Calculated properties

r2SCAN run on AgZn2AlS4 (silver zinc aluminum sulfide) (No. 121) finished: volume of the conventional unit cell = 326.1 Å³, number of atoms in the cell = 16, volume per atom = 20.38 Å³
SevenNet-l3i5 (machine-learned potential) run on orthorhombic perovskite rubidium niobate finished: volume of the conventional unit cell (Z = 2) = 144.6 Å³
r2SCAN run on Zr2I3Cl (Cm) finished: volume of the conventional unit cell (12 atoms) = 385.0 Å³
LDA run on Ca2ICl3 (No. 8) finished: volume of the conventional unit cell = 703.5 Å³, number of formula units Z = 4
PBEsol run on indium monobismuthide (No. 11) finished: volume of the conventional unit cell (Z = 6) = 349.8 Å³
vdW-DF-C09 run on BiInSe2Te (No. 160) finished: volume of the conventional unit cell (hexagonal axes) = 434.2 Å³, number of atoms in the cell = 15
r2SCAN run on Sc7Zr2S11 (scandium zirconium sulfide) (No. 2) finished: volume of the conventional unit cell = 382.4 Å³, number of formula units Z = 1
HSE06+D3 run on perovskite YTiO3 finished: volume of the conventional unit cell = 223.8 Å³, number of atoms in the cell = 20, volume per atom = 11.19 Å³
rev-vdW-DF2 run on Mg2Cd3S5 (magnesium cadmium sulfide) (No. 160) finished: volume of the conventional unit cell (hexagonal axes, 30 atoms) = 732.1 Å³, volume per atom = 24.40 Å³
r2SCAN+rVV10 run on RbNaTl2Br8 (rubidium sodium thallium bromide) (No. 82) finished: volume of the conventional unit cell = 817.2 Å³, number of formula units Z = 2
r2SCAN run on PtCuNi intermetallic (No. 216) finished: volume of the conventional unit cell (Z = 4) = 176.4 Å³
r2SCAN run on NaLaFe2O6 (sodium lanthanum iron oxide) (No. 225) finished: volume of the conventional unit cell (40 atoms) = 430.4 Å³
r2SCAN run on Ti3Ni2Au3 intermetallic (No. 189) finished: volume of the conventional unit cell (8 atoms) = 121.6 Å³
r2SCAN run on CaCuP (calcium copper phosphide) (No. 194) finished: volume of the conventional unit cell (Z = 2) = 110.3 Å³
r2SCAN run on Al5AsSb4 (No. 44) finished: volume of the conventional unit cell = 560.8 Å³, number of formula units Z = 2
vdW-DF3-opt2 run on Zn4SeS3 (No. 215) finished: volume of the conventional unit cell = 162.7 Å³, number of formula units Z = 1
MACE-MPA-0 (machine-learned potential) run on BaAl2SnO6 (barium aluminum tin oxide) (No. 155) finished: volume of the conventional unit cell (hexagonal axes, 30 atoms) = 348.8 Å³, volume per atom = 11.63 Å³
PBEsol run on Al2BN2As (P3m1) finished: volume of the conventional unit cell (12 atoms) = 144.4 Å³
r2SCAN+rVV10 run on BaTb2Te4 (barium terbium telluride) (No. 62) finished: volume of the conventional unit cell = 992.3 Å³, number of atoms in the cell = 28, volume per atom = 35.44 Å³
r2SCAN+rVV10 run on NaPbBiCl6 (sodium lead bismuth chloride) (No. 174) finished: volume of the conventional unit cell = 208.7 Å³, number of atoms in the cell = 9
r2SCAN+U run on CrMoO4 (chromium molybdenum oxide) (No. 1) finished: volume of the conventional unit cell = 190.4 Å³, number of formula units Z = 3, volume per atom = 10.58 Å³
r2SCAN run on IrPd3Sb4 (P-3m1) finished: volume of the conventional unit cell = 163.1 Å³, number of atoms in the cell = 8
r2SCAN run on Hf3Co2Si3 (Cmcm) finished: volume of the conventional unit cell (32 atoms) = 480.3 Å³
r2SCAN run on Zr2Si2AsTe (P4mm) finished: volume of the conventional unit cell (6 atoms) = 117.5 Å³